HoMn2Ge2 (ThCr2Si2 type, I4/mmm, Z = 2, powder, X-ray diffraction) | experimental | volume of the conventional unit cell 172 Å³